We ran DFT (r2SCAN) on Hf2Pd9Sn (space group P4/mmm, No. 123) and found that its states at the Fermi level per eV per atom of its element (Hf 5d) is 0.17, its states at the Fermi level per eV per atom of its element (Pd 4d) is 0.064, its states at the Fermi level per eV per atom of its element (Sn 5s) is 0.024 and its states at the Fermi level per eV per atom of its element (Sn 5p) is 0.46.
We ran r2SCAN+rVV10 on La6AsP3S2 (space group C2/m, No. 12) and found that its states at the Fermi level per eV per atom of its element (La 5d) is 0.46, its states at the Fermi level per eV per atom of its element (La 4f) is 0.067, its states at the Fermi level per eV per atom of its element (As 4s) is 0.001, its states at the Fermi level per eV per atom of its element (As 4p) is 0.084, its states at the Fermi level per eV per atom of its element (P 3p) is 0.064 and its states at the Fermi level per eV per atom of its element (S 3p) is 0.046.
We ran DFT (r2SCAN) on LaPd2Zn3 (space group P6/mmm, No. 191) and found that its states at the Fermi level per eV per atom of its element (La 5d) is 1.53, its states at the Fermi level per eV per atom of its element (La 4f) is 0.11, its states at the Fermi level per eV per atom of its element (Pd 4d) is 0.28 and its states at the Fermi level per eV per atom of its element (Zn 3d) is 0.013.
When Ti3In2Ga (space group Cmmm, No. 65) is calculated with DFT (r2SCAN), the states at the Fermi level per eV per atom of its element (Ti 3d) is 0.85, the states at the Fermi level per eV per atom of its element (In 5s) is 0.007, the states at the Fermi level per eV per atom of its element (In 5p) is 0.14, the states at the Fermi level per eV per atom of its element (Ga 4s) is 0.010 and the states at the Fermi level per eV per atom of its element (Ga 4p) is 0.14.
When ScRh2Ga (space group Fm-3m, No. 225) is calculated with DFT (r2SCAN), the states at the Fermi level per eV per atom of its element (Sc 3d) is 0.14, the states at the Fermi level per eV per atom of its element (Rh 4d) is 0.096, the states at the Fermi level per eV per atom of its element (Ga 4s) is 0.003 and the states at the Fermi level per eV per atom of its element (Ga 4p) is 0.13.
When Nb3IrN (space group Cmcm) is calculated with DFT (r2SCAN), the states at the Fermi level per eV per atom of its element (Nb 4d) is 0.89, the states at the Fermi level per eV per atom of its element (Ir 5d) is 0.58 and the states at the Fermi level per eV per atom of its element (N 2p) is 0.072.
When Sc4MnPt5 (space group P4/mmm, No. 123) is calculated with DFT (r2SCAN), the states at the Fermi level per eV per atom of its element (Sc 3d) is 0.45, the states at the Fermi level per eV per atom of its element (Mn 3d) is 0.19 and the states at the Fermi level per eV per atom of its element (Pt 5d) is 0.22.
We ran DFT (r2SCAN) on Ti2Ta3Mo4 (space group P-3m1, No. 164) and found that its states at the Fermi level per eV per atom of its element (Ti 3d) is 1.10, its states at the Fermi level per eV per atom of its element (Ta 5d) is 0.76 and its states at the Fermi level per eV per atom of its element (Mo 4d) is 0.86.